Calculated properties

Compound  Functional  W_sep [J m-2]  Metal–substrate work of adhesion Wa (not exceeding 2σ_metal) [J m-2]  Equilibrium contact angle [°]  Vertical distance across the interface [Å]
Nb(110) on an Al-terminated Ti2AlC(0001) (211 MAX structure) substrate  r2SCAN+rVV10  3.92  3.92  55  2.25